Computed values

crystal	functional	remark	energy relative to the P3221 structure [meV/atom]
rock-salt HgS	PET-MAD-S 1.6 (machine-learned potential)	doubtful: it includes the strain energy of another functional's geometry	180.4